compound	symmetry	theory	result
ZnCuBa₄	P4/mmm	optPBE-vdW	unit-cell volume (6 atoms) 249.7 Å³; volume per atom 41.61 Å³
tin diselenide	R3̄m	vdW-DF-cx	cell volume (hexagonal axes) 236.3 Å³; number of atoms in the cell 9; volume per atom 26.25 Å³
Ga₄PBi₂Sb	I4̄2m	PET-OMAD-S (machine-learned potential)	cell volume V 439.8 Å³; number of formula units Z 2; volume per atom 27.49 Å³
TiNiTl₂O₆	C2/m	r2SCAN+U	unit cell volume (20 atoms) 231.4 Å³
Ni₄CdSc	F4̄3m	r2SCAN+SOC	volume of the conventional unit cell (Z = 4) 316.1 Å³; volume per atom 13.17 Å³
beta-GaAlO3	C2/m	SevenNet-0+D3(BJ) (machine-learned potential)	cell volume V (20 atoms) 199.8 Å³
Cd2TeS	P-4m2	PBE	cell volume 123.6 Å³; number of atoms in the cell 4
Na2LaSbTe3S	Pm	r2SCAN	conventional cell volume 252.2 Å³; number of atoms in the cell 8
Ir₂HfSc₂	P3̄m1	BLYP	cell volume V 102.9 Å³; number of formula units Z 1
SnTi	P6/mmm	r2SCAN	volume of the unit cell (Z = 3) 135.9 Å³; volume per atom 22.66 Å³
Hg4Se3Te	R3m	Stillinger-Weber (force field)	unit cell volume (hexagonal axes) 707.1 Å³; number of formula units Z 3; volume per atom 29.46 Å³
InAl₃Pt₄Ta₄	P4̄3m	PBEsol	unit-cell volume (12 atoms) 222.3 Å³; volume per atom 18.52 Å³